Calculated properties

HSE06 predicts that N on S's site in Sr2Zn2O2SeS (P3m1) (remark: further charges may be stable) has a trap level E_t − E_v (0/-1) of 0.79 eV and a trap depth E_c − E_t (0/-1) of 2.31 eV.
DD-RSH-CAM gives a Li dopant on a Mg site in ordered Mg0.25Hg0.75S (P-43m) (remark: further charges may be stable) a trap level E_t − E_v (+1/-1) of 0.73 eV and a trap depth E_c − E_t (+1/-1) of 0.98 eV.